Calculated properties

monoclinic Sr₂Hf₃O₈ (C2/m, no. 12), point defect Nb_Hf, 4h position, fractional coordinates 0, 0.26, 0.5; DD-RSH-CAM; transition level above valence band (+1/0): 4.82 eV; transition level below conduction band (+1/0): 2.82 eV; transition level above valence band (0/-1): 5.79 eV; transition level below conduction band (0/-1): 1.85 eV; transition level above valence band (-1/-2): 6.70 eV; transition level below conduction band (-1/-2): 0.93 eV
Ba4Rh2AgAuN2 (P4/mmm), P4/mmm order with 100% unlike pairs; r²SCAN; density: 7.197 g/cm³; mean distance to the nearest neighbour: 2.599 Å
orthorhombic Ba₄B₂ON₄ (Cmce, no. 64), point defect Co_Ba, 8f site, fractional coordinates 0, 0.19, 0.31; r2SCAN with HSE06 band edges; unpaired electrons (charge +1): 4; unpaired electrons (charge 0): 3; unpaired electrons (charge -1): 2; unpaired electrons (charge -2): 1; unpaired electrons (charge -3): 0.00
SrBi4S7 (Cm); r2SCAN+rVV10; nearest neighbours (Bi–S): 2.66 Å; nearest neighbours (Sr–S): 2.94 Å